r²SCAN with HSE06 band edges predicts that O vacancy in In(SeO3)(OH) in P-1 (site 2i at 0.14 0.16 0.71, in the growth that favours it most) (remark: further charges may be stable) has a charge-state +2 formation energy (E_F at the VB maximum) of -2.17 eV, a charge-state +1 formation energy (E_F at the VB maximum) of -0.94 eV and a charge-state 0 formation energy (E_F at the VB maximum) of 1.48 eV.
r²SCAN+rVV10 with HSE06 band edges predicts that F on S's site in Zn5Te4S in Imm2 (in the growth that favours it most) has a charge-state +1 formation energy (E_F at the VB maximum) of 0.24 eV, a charge-state 0 formation energy (E_F at the VB maximum) of 1.74 eV and a charge-state -1 formation energy (E_F at the VB maximum) of 2.37 eV.
r²SCAN+rVV10 with HSE06 band edges predicts that Br on S's site in AgBiP2S6 in P-1 (site 2i at 0.18 0.82 0.08, in the growth that favours it most) has a charge-state +1 formation energy (E_F at the VB maximum) of -0.16 eV and a charge-state -1 formation energy (E_F at the VB maximum) of 2.96 eV.
r²SCAN with HSE06 band edges gives a platinum vacancy defect (v_Pt) in FePtSb₂Ti₂ in I4̄2d (growth conditions giving the lowest defect formation energy) (remark: further charges may be stable) a charge-state 0 formation energy (E_F at the VB maximum) of 1.07 eV, a charge-state -1 formation energy (E_F at the VB maximum) of 2.40 eV and a charge-state -2 formation energy (E_F at the VB maximum) of 3.53 eV.